DFT results

trigonal ordered Al0.5In0.5SiS3 [P312] by HSE06+D3 → cell length a 6.049 Å, unit-cell parameter c 6.639 Å, mass density 3.080 g/cm3, mean NN distance 2.215 Å